orthorhombic Gd3WB7 in No. 63
functional: r2SCAN meta-GGA
conventional cell volume (44 atoms): 537.2 Å³

Zr5Ni3 in P-4m2
functional: DFT (PBEsol)
cell volume V (8 atoms): 138.4 Å³
volume per atom: 17.30 Å³

KN3 in R-3m
functional: DFT-LDA
unit cell volume (hexagonal axes, 12 atoms): 217.3 Å³

tetragonal MgZrBi in No. 129
functional: r2SCAN meta-GGA
unit-cell volume (6 atoms): 143.7 Å³

orthorhombic NbO2F in No. 74
functional: HSE06 hybrid DFT
cell volume: 240.1 Å³
number of atoms in the cell: 16

trigonal SrCoOsO6 in No. 149
functional: r2SCAN+U
unit cell volume (Z = 1): 117.2 Å³

orthorhombic CsYZnSe3 in No. 63
functional: revPBE+D3
cell volume: 702.7 Å³
number of formula units Z: 4
volume per atom: 29.28 Å³

trigonal Al6NP2As3 in No. 156
functional: GFN1-xTB (tight binding)
conventional cell volume (Z = 1): 240.1 Å³